gallium(III) nitride, H in an interstitial position adjacent to an As atom occupying a N lattice site by r2SCAN => association energy for As_N⁰ + Hᵢ⁺¹ ⇌ (As_N-Hᵢ)⁺¹ (positive means attraction) 0.11 eV, association energy for As_N⁰ + Hᵢ⁻¹ ⇌ (As_N-Hᵢ)⁻¹ (positive means attraction) 0.40 eV
m-zirconium oxide, Ge atom occupying a Zr lattice site adjacent to a Ga atom occupying a Zr lattice site by HSE06 (remark: a level of Ga_Zr–Ge_Zr may be missing) => association energy for Ga_Zr⁰ + Ge_Zr⁰ ⇌ (Ga_Zr-Ge_Zr)⁰ (positive means attraction) 0.43 eV, association energy for Ga_Zr⁻¹ + Ge_Zr⁰ ⇌ (Ga_Zr-Ge_Zr)⁻¹ (positive means attraction) 0.34 eV, association energy for Ga_Zr⁻¹ + Ge_Zr⁻² ⇌ (Ga_Zr-Ge_Zr)⁻³ (positive means attraction) -0.01 eV
4H-silicon carbide, Si vacancy adjacent to a vanadium atom occupying a Si lattice site by HSE06 (remark: V_Si–v_Si(0) can rearrange into a lower defect; V_Si–v_Si can rearrange into a lower defect; v_Si can rearrange into a lower defect) => association energy for neutral pair from neutral constituents (positive means attraction) 0.99 eV
HZO in Pc, Ti atom occupying a Hf lattice site adjacent to a Mg atom occupying a Hf lattice site, ordered alloy by HSE06 (remark: the host may rearrange around Mg_Hf(0)) => association energy for neutral pair from neutral constituents (positive means attraction) 0.37 eV
IGZO in P2/m, O vacancy adjacent to a N atom occupying an O lattice site, ordered alloy by HSE06 (remark: the host may rearrange around N_O–v_O(+7); N_O–v_O(+7) may not be converged; N_O(+5) may not be converged) => association energy for N_O⁺⁵ + V_O⁺² ⇌ (N_O-V_O)⁺⁷ (positive means attraction) -1.73 eV